DFT results

Q: What does r²SCAN give for Cu2 Dy1 Gd1 O2 Se2 in P4mm?
A: The separation of the two highest valence bands in the VBM spin channel is 0.00 eV.

Task: estimate the r²SCAN result for Ir1 K5 O6 in C2/m.
Answer: separation of the two highest valence bands in the VBM spin channel 0.00 eV

Q: What does r²SCAN give for Mn1 O8 Pd3 in R-3m?
A: The separation of the two highest valence bands in the VBM spin channel is 0.00 eV.

Task: estimate the r²SCAN+rVV10 result for Cl10 P1 U1 in P-1.
Answer: separation of the two highest valence bands in the VBM spin channel 0.05 eV and separation of the valence-band edges of the two spin channels 1.13 eV

Task: estimate the r²SCAN+U+rVV10 result for Br4 Cl2 Tl2 V1 in C2/m.
Answer: separation of the two highest valence bands in the VBM spin channel 0.10 eV

Q: What does r²SCAN give for Gd(SeO3)Cl in Pnma?
A: The separation of the two highest valence bands in the VBM spin channel is 0.01 eV.

Task: estimate the r²SCAN+U+rVV10 result for Ge1 I6 Tl1 V1 in P312.
Answer: separation of the two highest valence bands in the VBM spin channel 0.05 eV

Q: What does r²SCAN give for Cu1 F5 Sc1 in C2/c?
A: The separation of the two highest valence bands in the VBM spin channel is 0.61 eV.

Q: What does r²SCAN give for Cd1 Li1 O5 Pu1 in C2/c?
A: The separation of the two highest valence bands in the VBM spin channel is 0.03 eV.

Task: estimate the r²SCAN+rVV10 result for Pu1 S4 Sc1 Tl2 in P2/m.
Answer: separation of the two highest valence bands in the VBM spin channel 0.17 eV

Task: estimate the r²SCAN result for Li3FeN2 (lithium nitridoferrate(III)) in Ibam.
Answer: separation of the two highest valence bands in the VBM spin channel 0.00 eV

Task: estimate the r²SCAN result for Gd2 Hg1 O4 in C2/m.
Answer: separation of the two highest valence bands in the VBM spin channel 0.00 eV

Q: What does r²SCAN+U give for Ba2 O6 Pa1 W1 in Fm-3m?
A: The separation of the two highest valence bands in the VBM spin channel is 0.50 eV.

Q: What does r²SCAN+rVV10 give for Cs2 Ga1 S4 Ti1 in Fddd?
A: The separation of the two highest valence bands in the VBM spin channel is 0.00 eV.

Task: estimate the r²SCAN result for K6PuO6 in R-3.
Answer: separation of the two highest valence bands in the VBM spin channel 0.81 eV and separation of the valence-band edges of the two spin channels 1.43 eV

Q: What does r²SCAN+U+rVV10 give for Cl6 Co1 Cs2 Hg1 in Fm-3m?
A: The separation of the two highest valence bands in the VBM spin channel is 0.44 eV.

Q: What does r²SCAN+U give for defect antifluorite Li5FeO4?
A: The separation of the two highest valence bands in the VBM spin channel is 0.00 eV.

Task: estimate the r²SCAN result for MnScGaS4 in Pnma.
Answer: separation of the two highest valence bands in the VBM spin channel 0.00 eV

Task: estimate the r²SCAN result for Ba1 Mn1 O6 Po1 in P312.
Answer: separation of the two highest valence bands in the VBM spin channel 0.02 eV

Q: What does r²SCAN+rVV10 give for Dy3 K4 Pu1 S8 in R-3m?
A: The separation of the two highest valence bands in the VBM spin channel is 0.06 eV and the separation of the valence-band edges of the two spin channels is 1.45 eV.

Task: estimate the r²SCAN+U result for Co1 O6 Te1 Zn2 in C2/c.
Answer: separation of the two highest valence bands in the VBM spin channel 0.00 eV

Task: estimate the r²SCAN+U result for Ca2 Fe1 O6 W1 in P-1.
Answer: separation of the two highest valence bands in the VBM spin channel 1.15 eV

Q: What does r²SCAN give for Mn1 Na1 Pa1 S4 in Imma?
A: The separation of the two highest valence bands in the VBM spin channel is 0.00 eV.

Task: estimate the r²SCAN+rVV10 result for Np1 Rb2 Se4 Sn1 in P2/m.
Answer: separation of the two highest valence bands in the VBM spin channel 0.40 eV